{"formula": "Zr3NbAl2C2", "sg": "P3m1", "xc": "PBEsol", "volume [Å³ per atom]": 16.2}